Computed values

1. Sc4AsTe2Se [I4/mmm]: DFT (PBEsol) volume of the conventional unit cell (16 atoms) 358.1 Å³
2. Tb5GeTe5 [C2/m]: r2SCAN meta-GGA volume of the conventional unit cell 687.3 Å³, number of atoms in the cell 22
3. SrRuO5 [P21/c]: r2SCAN meta-GGA volume of the conventional unit cell 846.2 Å³, number of atoms in the cell 56
4. VFe2O5 [C2/c]: PBE+U volume of the conventional unit cell (Z = 4) 407.0 Å³, volume per atom 12.72 Å³
5. Zn2BaO3 [Cmmm]: DFT (PBEsol) volume of the conventional unit cell (Z = 2) 185.7 Å³, volume per atom 15.47 Å³
6. Cu2Ti3Ge3 [P6_3/mcm]: r2SCAN meta-GGA volume of the conventional unit cell 241.3 Å³, number of formula units Z 2
7. GeSiO4 [I4_1md]: rigid-ion Morse (force field) volume of the conventional unit cell 213.5 Å³, number of formula units Z 4, volume per atom 8.894 Å³
8. SnThCs2S4 [P2/m]: PET-MAD-S 1.6 (machine-learned potential) volume of the conventional unit cell (Z = 1) 252.9 Å³, volume per atom 31.61 Å³
9. Zn4Cd3Se7 [R3m]: Stillinger-Weber (force field) volume of the conventional unit cell (hexagonal axes, 42 atoms) 1039 Å³, volume per atom 24.74 Å³
10. PtNiSi [P63/mmc]: optB88-vdW (remark: doubtful: it relaxed to a cell whose proportions differ from the given one's by over 8%) volume of the conventional unit cell (6 atoms) 78.78 Å³
11. SnCs4S4 [P-43m]: DFT (PBEsol) volume of the conventional unit cell (9 atoms) 332.1 Å³
12. Ba2CoAgN [P4/mmm]: r2SCAN meta-GGA volume of the conventional unit cell 118.6 Å³, number of formula units Z 1
13. Cd2MgCaCl8 [P2/m]: optB88-vdW volume of the conventional unit cell (Z = 1) 299.9 Å³, volume per atom 24.99 Å³
14. SnLa2BaTe2 [Pmmn]: r2SCAN meta-GGA volume of the conventional unit cell (Z = 2) 457.7 Å³, volume per atom 38.14 Å³
15. BeMn2B2 [Immm]: r2SCAN meta-GGA volume of the conventional unit cell 80.10 Å³, number of formula units Z 2
16. Sn2Pd8Sb [C2/m]: r2SCAN meta-GGA volume of the conventional unit cell (22 atoms) 366.5 Å³
17. Al3Ru [P6_3/mmc]: DFT-LDA volume of the conventional unit cell (8 atoms) 119.0 Å³
18. Ba2Hf3O8 [Cmmm]: r2SCANh volume of the conventional unit cell (26 atoms) 369.7 Å³
19. Al2Hf [I4/mmm]: DFT (PBEsol) volume of the conventional unit cell 105.0 Å³, number of atoms in the cell 6
20. InNaAs2O7 [C2]: SevenNet-l3i5 (machine-learned potential) volume of the conventional unit cell 306.8 Å³, number of atoms in the cell 22
21. LiAlO2 [P41212]: B3LYP volume of the conventional unit cell (16 atoms) 169.0 Å³
22. Ga3AlGeSb2Te [Cm]: DFT (PBEsol) volume of the conventional unit cell 440.9 Å³, number of formula units Z 2, volume per atom 27.56 Å³
23. Cd2SSe [R-3m]: DFT (PBE) volume of the conventional unit cell (hexagonal axes) 268.8 Å³, number of formula units Z 3
24. IrSnSe [P2_1/c]: DFT (PBE) volume of the conventional unit cell (12 atoms) 250.1 Å³
25. Cu3Ir4 [R3]: SevenNet-0 (machine-learned potential) volume of the conventional unit cell (hexagonal axes) 284.7 Å³, number of atoms in the cell 21, volume per atom 13.56 Å³
26. WVN [Imma]: DFT-LDA volume of the conventional unit cell (Z = 4) 131.2 Å³
27. CoRuTaTi [P4mm]: DFT-LDA (remark: doubtful) volume of the conventional unit cell 54.72 Å³, number of formula units Z 1
28. InRbTe2 [I-4m2]: r2SCAN+rVV10 volume of the conventional unit cell 299.0 Å³, number of formula units Z 2, volume per atom 37.38 Å³
29. WTi3Si4As4 [P4mm]: r2SCAN meta-GGA volume of the conventional unit cell (12 atoms) 185.9 Å³
30. cubic rubidium zinc fluoride: r2SCAN meta-GGA volume of the conventional unit cell (Z = 1) 69.30 Å³
31. Zn3SiTe [Pmmm]: PET-MAD-S 1.6 (machine-learned potential) (remark: doubtful: it relaxed to a cell whose proportions differ from the given one's by over 8%) volume of the conventional unit cell (Z = 1) 111.9 Å³
32. Hf3Lu2CaN6 [C2/m]: r2SCAN meta-GGA volume of the conventional unit cell 298.8 Å³, number of atoms in the cell 24